DFT results

According to r2SCAN, Er(HSO4)3 in P21/c has an electrons per atom (filled shells, O 2p) of 4.9 and a band centre from the valence band top (filled shells, O 2p) of -2.94 eV.

According to r2SCAN+rVV10, Ba2ScSnTe5 in Cmc21 has an electrons per atom (filled shells, Sn 5p) of 2.1, an electrons per atom (filled shells, Te 5s) of 1.8, a band centre from the Fermi level (filled shells, Te 5s) of -11.12 eV, an electrons per atom (filled shells, Te 5p) of 4.8 and a band centre from the Fermi level (filled shells, Te 5p) of -2.63 eV.

At the r2SCAN+U level, MgCrF6 in P312 shows an electrons per atom (filled shells, Cr 3d) of 3.6, a band centre from the valence band top (filled shells, Cr 3d) of -3.31 eV, an electrons per atom (filled shells, F 2p) of 5.6 and a band centre from the valence band top (filled shells, F 2p) of -3.07 eV.

According to r2SCAN, Pd2Pt3Ge2 in C2/m has an electrons per atom (filled shells, Ge 4p) of 2.7 and a band centre from the Fermi level (filled shells, Ge 4p) of -4.94 eV.

At the r2SCAN+U level, Co(VO)2(PO4)2·4H2O in P-1 shows an electrons per atom (filled shells, Co 3d) of 7.1, a band centre from the valence band top (filled shells, Co 3d) of -2.77 eV, an electrons per atom (filled shells, V 3d) of 3.0, a band centre from the valence band top (filled shells, V 3d) of -3.43 eV, an electrons per atom (filled shells, H 1s) of 0.4 and a band centre from the valence band top (filled shells, H 1s) of -8.19 eV.

At the r2SCAN+U level, KPuTiO6 in P-31c shows an electrons per atom (filled shells, Ti 3d) of 1.9, a band centre from the valence band top (filled shells, Ti 3d) of -2.82 eV, an electrons per atom (filled shells, O 2p) of 4.6 and a band centre from the valence band top (filled shells, O 2p) of -2.18 eV.

At the r2SCAN level, BaNiCrS3 in Cmcm shows an electrons per atom (filled shells, Ba 5p) of 6.0, a band centre from the Fermi level (filled shells, Ba 5p) of -13.63 eV, an electrons per atom (filled shells, Ni 3d) of 8.7, a band centre from the Fermi level (filled shells, Ni 3d) of -2.32 eV, an electrons per atom (filled shells, Cr 3d) of 4.7 and a band centre from the Fermi level (filled shells, Cr 3d) of -2.90 eV.

At the r2SCAN level, Sr5Ir3O12 in P-62m shows an electrons per atom (filled shells, Ir 5d) of 6.5, a band centre from the Fermi level (filled shells, Ir 5d) of -4.19 eV, an electrons per atom (filled shells, O 2p) of 5.0 and a band centre from the Fermi level (filled shells, O 2p) of -3.87 eV.